Q: What does r2SCAN give for ZrNbB4 in P6/mmm?
A: The unscreened plasma frequency is 7.0 eV, the root-mean-square Fermi velocity is 0.90 ×10⁶ m/s, the density of states at the Fermi level for both spins is 0.22 per eV per atom, the Eliashberg coupling constant λ is 0.37, the electron-phonon coupling parameter for transport is 0.37 and the phonon energy at 50% of the integrated transport EPC strength λ_tr is 29 meV.

Q: What does PBEsol give for CaFe4Al8 in I4/mmm?
A: The majority-spin plasma energy is 2.9 eV, the N(E_F) for majority spin is 0.23 per eV per atom, the λ_ep for majority-spin carriers is 0.24, the majority-spin transport electron-phonon coupling constant is 0.25, the minority-spin plasma energy is 2.4 eV and the minority-spin electronic density of states N_↓(E_F) is 0.45 per eV per atom.

Task: estimate the r2SCAN result for Sr2CuGa7 in P-4m2.
Answer: unscreened plasma frequency 4.8 eV, root-mean-square Fermi velocity 0.75 ×10⁶ m/s, density of states at the Fermi level for both spins 0.31 per eV per atom, Eliashberg coupling constant λ 0.62, electron-phonon coupling parameter for transport 0.67 and phonon energy at 50% of the integrated transport EPC strength λ_tr 9.0 meV

Q: What does r2SCAN give for SrPtAs in P63/mmc?
A: The unscreened plasma frequency is 4.8 eV, the root-mean-square Fermi velocity is 0.57 ×10⁶ m/s, the density of states at the Fermi level for both spins is 0.64 per eV per atom, the Eliashberg coupling constant λ is 0.80, the electron-phonon coupling parameter for transport is 0.97 and the phonon energy at 50% of the integrated transport EPC strength λ_tr is 8.6 meV.

Task: estimate the r2SCAN result for CaSi3 in I4/mmm.
Answer: unscreened plasma frequency 4.6 eV, root-mean-square Fermi velocity 0.73 ×10⁶ m/s, ħω_ln 23 meV, λ-weighted rms phonon frequency √⟨ω²⟩ 26 meV, EPC constant λ × second moment of the phonon energy ⟨ω²⟩ 360 meV² and phonon energy at which the cumulative electron-phonon coupling λ(ω) reaches half its total 22 meV

Task: estimate the r2SCAN result for MgRhB in P6222.
Answer: plasma energy ħω_p along a 2.2 eV and plasma frequency ω_p along c 1.7 eV

Q: What does r2SCAN give for Zr5Ni4Al in P4/m?
A: The plasma energy ħω_p along a is 2.3 eV and the plasma frequency ω_p along c is 3.4 eV.

Q: What does PBEsol+SOC give for Pt5AgP in P4/mmm?
A: The plasma energy ħω_p along a is 4.6 eV and the plasma frequency ω_p along c is 4.1 eV.